r2SCAN predicts that La$_{2}$PdSi$_{3}$ (Imm2) has a real part of the dielectric constant at a wavelength of 633 nm of 4.1 and an imaginary relative permittivity (2nk) at 633 nm of 17.
r2SCAN gives YFeSi$_{2}$ (P2$_{1}$/m) an incompressibility of 103 GPa.
r2SCAN predicts that Y2Ir3CuAl4 (P-4m2) has a volume-normalized absorption cross section of a small nanosphere in water (400–700 nm) of 18 μm²/μm³ and a volume-normalized absorption cross section of a small nanosphere in water (700–1350 nm) of 5.4 μm²/μm³.
r2SCAN+rVV10 with HSE06 band edges predicts that a Ca$_{4}$As$_{2}$O(001)/MgSc$_{2}$S$_{4}$(100) junction has a valence band offset (Ca$_{4}$As$_{2}$O relative to MgSc$_{2}$S$_{4}$) of 1.79 eV and a conduction band offset (Ca$_{4}$As$_{2}$O relative to MgSc$_{2}$S$_{4}$) of 1.04 eV.
r2SCAN predicts that MnMoN$_{2}$ (Pbcm) has a mean Mn spin magnetic moment including the spin polarization it induces of 4.67 μB.
r2SCAN+U gives the (110) surface of K3FeO3 (C2/m) (ending in O over K) a displacement of surface oxygen atoms away from the middle of the slab of -0.25 Å.
r2SCAN+rVV10 predicts that AsSe (P212121) has a conduction-band density-of-states effective mass of 0.90 m_e, an effective density of states at the conduction band edge at room temperature of 2.1e+19 cm⁻³, an energy separation to the next conduction band of 0.13 eV, an effective mass of holes of 1.3 m_e, a density of states effective mass of holes of 1.2 m_e and a VB effective density of states at room temperature of 3.5e+19 cm⁻³.
HSE06 gives ZnGaAlTe$_{3}$Se (P1) a computed band gap of 2.14 eV.